compound, symmetry, theory, remark, result
Lu3CuS5, P2/m, r²SCAN+rVV10, -, unit cell volume 781.9 Å³; number of formula units Z 4; volume per atom 21.72 Å³
C3H7NO2Te, P212121, r²SCAN+D3(BJ)-ATM, -, cell volume V (56 atoms) 601.3 Å³; volume per atom 10.74 Å³
magnesium mercury sulfide MgHgS2, R3m, rev-vdW-DF2, -, volume of the conventional unit cell (hexagonal axes) 264.5 Å³; number of atoms in the cell 12
Ti6IrBi, Pm-3, r²SCAN, -, conventional cell volume 135.3 Å³; number of atoms in the cell 8
Ga2SeS, P3m1, vdW-DF-cx, -, conventional cell volume 106.9 Å³; number of formula units Z 1
HZO, P21/m, PBEsol, -, volume of the conventional unit cell (12 atoms) 131.9 Å³
LaNiIn, P-62m, PBEsol, -, volume of the unit cell (9 atoms) 193.6 Å³; volume per atom 21.51 Å³
La3Sb5O12, I-43m, r²SCAN, -, unit cell volume (Z = 4) 1402 Å³
Lu12Y11AgO24(O2)12, Cm, r²SCAN, -, volume of the conventional unit cell (Z = 2) 1799 Å³; volume per atom 12.49 Å³
Cs2AgPbBr5Cl, I4mm, HSE06, -, cell volume 708.3 Å³; number of formula units Z 2
MgPb4S4Se, C2/m, PBEsol, -, cell volume V (20 atoms) 493.4 Å³
samarium iron germanide SmFe2Ge2, I4/mmm, r²SCAN, -, conventional cell volume 171.7 Å³; number of formula units Z 2
cubic perovskite potassium nickel trifluoride, -, optB88-vdW, doubtful, volume of the unit cell (5 atoms) 63.35 Å³
Hf4TiSe8Te2, P3m1, rev-vdW-DF2, -, unit cell volume (15 atoms) 377.7 Å³; volume per atom 25.18 Å³
CsSbS2, R-3m, PBEsol, -, unit cell volume (hexagonal axes) 339.5 Å³; number of formula units Z 3
silver gold cadmium antimonide AgAuCd2Sb2, R3m, PET-OMat-S (machine-learned potential), doubtful: it relaxed to a cell whose proportions differ from the given one's by over 8%, volume of the unit cell (hexagonal axes) 448.4 Å³; number of atoms in the cell 18
PdZnPb2O6, R3, PBEsol, -, "volume of the conventional unit cell (hexagonal axes, Z = 3) 377.9 Å³; volume per atom 12.60 Å³"
lithium silver carbide LiAgC2, P-6m2, PBEsol, -, unit-cell volume 64.28 Å³; number of atoms in the cell 4
sodium strontium oxide Na2SrO2, P-3m1, PBEsol, -, conventional cell volume (Z = 1) 74.84 Å³
ilmenite TiNiO3, -, MACE-MPA-0 (machine-learned potential), not the ground state, cell volume (hexagonal axes) 313.4 Å³; number of atoms in the cell 30
Au-Ag-Sn compound AuAg2Sn, P-6m2, SevenNet-l3i5 (machine-learned potential), -, volume of the conventional unit cell 90.38 Å³; number of atoms in the cell 4
CaMoO2S, P4/mmm, PBEsol, -, unit cell volume 74.34 Å³; number of formula units Z 1
CdTiNSb, P3m1, PET-OMat-S (machine-learned potential), -, unit-cell volume 91.74 Å³; number of formula units Z 1
iridium ditelluride, Pnnm, r²SCAN+rVV10, -, cell volume 144.6 Å³; number of formula units Z 2; volume per atom 24.10 Å³
Lu4S5O, C2, PET-MAD-S 1.6 (machine-learned potential), -, unit-cell volume 432.0 Å³; number of formula units Z 2; volume per atom 21.60 Å³
alpha-cesium chloride, Pm-3m, vdW-DF-C09, -, conventional cell volume (Z = 1) 63.50 Å³
Ti-Rh compound Ti2Rh, I4/mmm, PET-OMat-S (machine-learned potential), -, volume of the unit cell 92.66 Å³; number of atoms in the cell 6
Hf-Fe-Pt compound HfFePt2, P4/mmm, HISS, doubtful, unit cell volume (Z = 1) 63.06 Å³; volume per atom 15.76 Å³
calcium magnesium manganese oxide Ca2Mg2MnO5, R-3m, PBE+U, -, "volume of the unit cell (hexagonal axes, 30 atoms) 350.7 Å³"
Pb3Hg3SeTe5, Pmm2, r²SCAN, -, unit cell volume (12 atoms) 481.4 Å³
Sr2CuWO6, I4/m, MACE-MPA-0 (machine-learned potential), -, unit cell volume (Z = 2) 258.1 Å³
calcium scandium platinum silicide Ca2ScPt3Si4, P-4m2, r²SCAN, -, volume of the unit cell 183.5 Å³; number of formula units Z 1